1. PbNiCe in Pnma, elements: metals: r²SCAN energy of the cheapest swap of two unlike atoms 1.36 eV
2. Na5SiP3 in P21/c: r²SCAN energy of the cheapest swap of two unlike atoms 2.30 eV
3. LuZn3AuO5 in R3m, elements: metals: r²SCAN energy of the cheapest swap of two unlike atoms 1.10 eV